Calculated properties

tetragonal SrNiBN (P4/nmm, no. 129)
functional: DFT (r2SCAN)
field gradient Vzz (N): -1.85 ×10²¹ V/m²
field gradient's asymmetry (N): 0.00
quadrupole coupling size (N): 0.913 MHz
highest NQR line (N): 0.685 MHz